Crystal; Space group; System; Functional; Remark; Result
C₁₄H₂₈N₂O₁₂Zn; P-1; hole carriers; r²SCAN + SOC; The holes are so heavy that they may hop rather than move in bands, which the calculation assumes; highest power factor over relaxation time (300 K) 7.3 ×10¹⁰ W/(m K² s)
BiPtSbO₆; P-31c; hole carriers; r²SCAN + SOC; -; "highest power factor over relaxation time (300 K) 15 ×10¹⁰ W/(m K² s); highest power factor over relaxation time (600 K) 21 ×10¹⁰ W/(m K² s); highest power factor over relaxation time (900 K) 24 ×10¹⁰ W/(m K² s)"
zinc oxide; -; hole carriers; r²SCAN + SOC; The undoped crystal's own electrons and holes change the coefficient by 10 μV/K or more up to 10¹⁸ per cm³ at 900 K, and the second set's often at heavier doping and lower temperature too. Those values hang on the gap, and on giving electrons and holes the same relaxation time. r2SCAN usually makes a gap too narrow. HSE06 gives these bands a gap of 2.52 eV; highest power factor over relaxation time (with a coefficient of at least 100 microvolt per K, 300 K) 12 ×10¹⁰ W/(m K² s)
AuBS₂; C2/c; mobile electrons; r²SCAN + SOC; -; "highest power factor over relaxation time (300 K) 17 ×10¹⁰ W/(m K² s); highest power factor over relaxation time (600 K) 37 ×10¹⁰ W/(m K² s); highest power factor over relaxation time (900 K) 52 ×10¹⁰ W/(m K² s)"
MgSc₂HfS₆; R3; hole carriers; HSE06 + SOC; -; highest power factor over relaxation time (with a coefficient of at least 100 microvolt per K, 300 K) 5.5 ×10¹⁰ W/(m K² s)
TiPtSi; Pnma; mobile electrons; r²SCAN + SOC; The undoped crystal's own electrons and holes change the coefficient by 10 μV/K or more up to 10²⁰ per cm³ at 300 K, up to 10²¹ at 600 K and up to 10²¹ at 900 K, and the second set's often at heavier doping and lower temperature too. Those values, of which some even have their sign reversed, hang on the overlap, and on giving electrons and holes the same relaxation time. HSE06 gives these bands no gap; "highest power factor over relaxation time (300 K) 4.7 ×10¹⁰ W/(m K² s); highest power factor over relaxation time (600 K) 7.9 ×10¹⁰ W/(m K² s); highest power factor over relaxation time (900 K) 5.2 ×10¹⁰ W/(m K² s)"
Ga2AlN3; Imm2; electrons; r²SCAN + SOC; -; "highest power factor over relaxation time (300 K) 2.0 ×10¹⁰ W/(m K² s); highest power factor over relaxation time (600 K) 5.4 ×10¹⁰ W/(m K² s); highest power factor over relaxation time (900 K) 9.7 ×10¹⁰ W/(m K² s)"
VRuAs; F-43m; mobile electrons; HSE06 + SOC; -; highest power factor over relaxation time (with a coefficient of at least 100 microvolt per K, 300 K) 28 ×10¹⁰ W/(m K² s)
Bi3SbTe6; R-3m; holes; HSE06 + SOC; -; "highest power factor over relaxation time (300 K) 17 ×10¹⁰ W/(m K² s); highest power factor over relaxation time (600 K) 33 ×10¹⁰ W/(m K² s); highest power factor over relaxation time (900 K) 44 ×10¹⁰ W/(m K² s)"
strontium orthogermanate; P2₁/c; mobile electrons; r²SCAN + SOC; -; "highest power factor over relaxation time (600 K) 7.3 ×10¹⁰ W/(m K² s); highest power factor over relaxation time (900 K) 13 ×10¹⁰ W/(m K² s)"
YAuPb; F-43m; hole carriers; r²SCAN + SOC; The undoped crystal's own electrons and holes change the coefficient by 10 μV/K or more up to 10²⁰ per cm³ at 300 K, up to 10²⁰ at 600 K and up to 10²⁰ at 900 K, and the second set's often at heavier doping and lower temperature too. Those values, of which some even have their sign reversed, hang on the overlap, and on giving electrons and holes the same relaxation time. r2SCAN can close a real gap. HSE06 gives these bands no gap; "highest power factor over relaxation time (300 K) 2.2 ×10¹⁰ W/(m K² s); highest power factor over relaxation time (600 K) 7.6 ×10¹⁰ W/(m K² s); highest power factor over relaxation time (900 K) 16 ×10¹⁰ W/(m K² s)"
SrIn; Fdd2; holes; HSE06 + SOC; -; "highest power factor over relaxation time (300 K) 7.5 ×10¹⁰ W/(m K² s); highest power factor over relaxation time (600 K) 13 ×10¹⁰ W/(m K² s); highest power factor over relaxation time (900 K) 8.1 ×10¹⁰ W/(m K² s)"